Calculated properties

We ran AM05 on MgZrN2 in I41/amd and found that its conventional cell volume (16 atoms) is 180.3 Å³ and its volume per atom is 11.27 Å³. When Ta7Mo5 in P4/mmm is calculated with DFT-r2SCAN, the conventional cell volume is 202.2 Å³ and the number of atoms in the cell is 12.